DFT results

With HSE06, we obtain for Ca2MgWO6 (space group R3) a net moment of 0.00 μB/formula unit.